Calculated properties

r2SCAN+rVV10 predicts that BaLiK2Br5 in Cmc2_1 has an EFG tensor eigenvalue V_zz for Li of -0.077 ×10²¹ V/m², an EFG asymmetry parameter η at the Li site of 0.99, an absolute value of eQV_zz/h at the lithium nucleus of 0.075 MHz, a highest ν_NQR(Li) of 0.043 MHz, an EFG tensor eigenvalue V_zz for Ba of 4.92 ×10²¹ V/m² and an EFG asymmetry parameter η at the Ba site of 0.25.